DFT results

Tersoff (force field) run on B3 zinc oxide, uniaxial strain ε = -0.8% along [110] finished: lowest zone-center optical phonon frequency (negative if imaginary) = 653.7 1/cm
SevenNet-l3i5 (machine-learned potential) run on K2AlF6 in P-3m1 finished: lowest zone-center optical phonon frequency (negative if imaginary) = 62.68 1/cm
PBEsol run on Nb3CN2 in Amm2 finished: lowest zone-center optical phonon frequency (negative if imaginary) = 177.1 1/cm, total EPC strength λ = 0.306, electronic mean free path ℓ at room temperature = 8.857 nm
r2SCAN run on Zn5In2S8 in I-4m2 finished: lowest zone-center optical phonon frequency (negative if imaginary) = 51.58 1/cm, average κ_L at room temperature = 9.812 W/mK, 300 K lattice thermal conductivity (LTC) transverse to the c axis = 9.478 W/mK, c-axis phonon thermal conductivity κ_ph at room temperature = 10.48 W/mK, mean phonon thermal conductivity κ_ph at room temperature, excluding phonon-isotope scattering = 10.01 W/mK
PBEsol run on Mg2LaZn2 in I4/mmm, (110) plane strained biaxially by -2% finished: lowest zone-center optical phonon frequency (negative if imaginary) = 93.72 1/cm
MACE-MPA-0 (machine-learned potential) run on Zr3PdZn2 in P4/mmm finished: lowest zone-center optical phonon frequency (negative if imaginary) = 76.03 1/cm
LDA run on ordered Ga0.5Al0.5As0.5P0.25Sb0.25 in P2 finished: lowest zone-center optical phonon frequency (negative if imaginary) = 68.68 1/cm
PET-MAD-S 1.6+D3(BJ) (machine-learned potential) run on Ga9NAs8 in P31m, +1.6% biaxial strain in the (10-10) plane finished: lowest zone-center optical phonon frequency (negative if imaginary) = 59.51 1/cm
PBEsol run on ScZrTaO6 in P4_2nm, +2.4% (001) biaxial strain, out-of-plane dimension fixed finished: lowest zone-center optical phonon frequency (negative if imaginary) = 50.73 1/cm
MACE-MPA-0 (machine-learned potential) run on CdZn6Te7 in R3m finished: lowest zone-center optical phonon frequency (negative if imaginary) = 19.66 1/cm
rev-vdW-DF2 run on ScRhTe in F-43m, (001) plane strained biaxially by +0.75% finished: lowest zone-center optical phonon frequency (negative if imaginary) = 167.2 1/cm
PET-MAD-S 1.6 (machine-learned potential) run on K4HF3 in Pm-3m finished: lowest zone-center optical phonon frequency (negative if imaginary) = 95.01 1/cm
r2SCAN run on MnV4W in F-43m finished: lowest zone-center optical phonon frequency (negative if imaginary) = 165.1 1/cm
SOGGA run on Ag2HgSiS3Se in Cm finished: lowest zone-center optical phonon frequency (negative if imaginary) = 17.60 1/cm
r2SCAN run on Ti3Ru in Immm, (001) plane strained biaxially by -1% finished: lowest zone-center optical phonon frequency (negative if imaginary) = 174.9 1/cm
PBEsol run on PbGe8Si3 in P3m1, 4 GPa finished: lowest zone-center optical phonon frequency (negative if imaginary) = 25.16 1/cm
r2SCAN run on Lu2OSeF2 in R-3m finished: lowest zone-center optical phonon frequency (negative if imaginary) = 53.80 1/cm
CHGNet 0.3.0 (machine-learned potential) run on ordered K0.5Li0.5CuBr2 in I222, uniaxial strain ε = -1% along [010] finished: lowest zone-center optical phonon frequency (negative if imaginary) = 19.63 1/cm
PBEsol run on Ca3SbBrCl2 in P4/mmm finished: lowest zone-center optical phonon frequency (negative if imaginary) = 33.17 1/cm, average high-frequency dielectric constant = 4.998, isotropically averaged refractive index n(λ → ∞) = 2.236
HSE06 run on BaMgPH in P6_3mc, (0001) plane strained biaxially by -2% finished: lowest zone-center optical phonon frequency (negative if imaginary) = 68.39 1/cm
PET-OMAD-S+D3(BJ) (machine-learned potential) run on MgBi4O8 in P-1, -1% biaxial strain in the (001) plane finished: lowest zone-center optical phonon frequency (negative if imaginary) = 49.33 1/cm
r2SCAN run on CoZrF6 in R-3 (remark: doubtful: the cell may not be fully relaxed) finished: lowest zone-center optical phonon frequency (negative if imaginary) = -25.90 1/cm
r2SCAN run on LaBi2O4Br in P4/mmm, +1.6% uniaxial strain along [100], other dimensions held finished: lowest zone-center optical phonon frequency (negative if imaginary) = 45.27 1/cm, average high-frequency dielectric constant = 5.466, isotropically averaged refractive index n(λ → ∞) = 2.338
PET-OMat-S (machine-learned potential) run on ZnY3N in Pmmm, lattice parameters set to MgY3N values finished: lowest zone-center optical phonon frequency (negative if imaginary) = 63.01 1/cm